According to r2SCAN, the (111) facet of Sr₂OsH₆ [No. 225] (Sr termination above 3 H, from the bulk band edges) has an E_vac − E_VBM of 3.35 eV.